Computed values

Q: What does r²SCAN give for tetragonal Ba5Si2As in I4/mcm?
A: The elastic shear modulus is 16.9 GPa, the Young modulus is 42.5 GPa, the ν is 0.26, the density ρ is 4.61 g/cc, the bulk modulus −V(∂P/∂V) is 28.5 GPa and the universal elastic anisotropy (AU) is 0.26.

Task: estimate the r2SCAN+U shifted to the HSE06 gap result for monoclinic Fe2Al9Si4O24 in C2/m.
Answer: calculated absorption onset energy minus bandgap 0.01 eV, energy at which direct absorption first reaches 10 per micrometre 0.67 eV and α at 589 nm (direct transitions only) 0.00 per μm

Task: estimate the DFT-LDA result for 3R-molybdenum diselenide ([1-100] axis strained uniaxially by +1.5%).
Answer: lowest q = 0 optical phonon frequency ν_opt (minus sign if imaginary) 166.7 cm^-1

Task: estimate the MGGAC result for NiCrF6 in R-3 (on the lattice of NiMoF6).
Answer: largest single-site spin moment (m_max) 1.901 Bohr magnetons

Task: estimate the r2SCAN+rVV10 result for monoclinic Rb2Po5 in C2/m.
Answer: n(Rb 4p) per atom summed over filled states 6.0, occupied Rb 4p band center relative to the Fermi level -11.75 eV, n(Po 6p) per atom summed over filled states 4.3 and occupied Po 6p band center relative to the Fermi level -2.42 eV

Q: What does r²SCAN give for trigonal K4Hf5O12(10-11) surface in P-3m1?
A: The surface ionisation energy is 4.86 eV.

Q: What does r²SCAN give for tetragonal Ti2MnNiPt2Al2 in P-4m2?
A: The worst-axis ρ0λ is 19.6 ×10⁻¹⁶ Ω m².

Q: What does r²SCAN give for Na3Cd2IrO6 in C2/m?
A: The elastic tensor component C11 is 181 GPa, the elastic tensor component C12 is 83.9 GPa, the elastic tensor component C13 is 49.4 GPa, the elastic tensor component C22 is 186 GPa, the elastic tensor component C23 is 46.5 GPa and the elastic tensor component C33 is 131 GPa.

Task: estimate the r²SCAN result for tetragonal PtSe in P42/mmc (600 K).
Answer: intragrain lattice thermal conductivity along a for a grain size of 100 nm 9.6 W m-1 K-1, κL along b in a single 100 nm grain 9.6 W m-1 K-1 and lattice contribution to the thermal conductivity along c within one grain of size 100 nm 8.7 W m-1 K-1

Task: estimate the r2SCAN+U+rVV10 shifted to the HSE06 gap result for triclinic Rb2MnGeI6 in P1.
Answer: n(589 nm) at 49° from the a axis 2.11, n(589 nm) at 13° from the b axis 2.14 and refractive index (589 nm, 36° from c) 2.22

Q: What does r²SCAN give for monoclinic technetium dioxide (TcO2) in P21/c?
A: The electric field gradient Vzz at Tc is 4.40 ×10²¹ V/m², the (Vxx − Vyy)/Vzz at the Tc site is 0.17, the Tc quadrupolar coupling magnitude is 13.7 MHz and the highest ν_NQR(Tc) is 2.28 MHz.

Q: What does r2SCAN+rVV10 give for trigonal RbCdRhBr6 in P312?
A: The average Bader volume of Rb is 29.3 Å^3, the average Bader volume of Cd is 17.1 Å^3, the average Bader volume of Rh is 14.6 Å^3 and the average Bader volume of Br is 36.5 Å^3.

Q: What does r²SCAN give for the N interstitial in hexagonal Ni2Si3 in P63/mmc (remark: with the framework broken)?
A: The binding energy of an extra nitrogen atom to the host lattice is -1.52 eV.

Q: What does HSE give for trigonal Ga2B2N3As in P3m1 (remark: doubtful: it includes the strain energy of another functional's geometry)?
A: The formation energy from the elements is -0.18 eV per atom.

Q: What does HSE give for InAlPAs in Pmm2 (+1% biaxial strain in the (001) plane)?
A: The calculated direct band gap is 1.852 eV.

Q: What does HSE give for hexagonal Nd3TiSb5 in P63/mcm (remark: 4f levels left out)?
A: The calculated bandgap is 0.00 eV.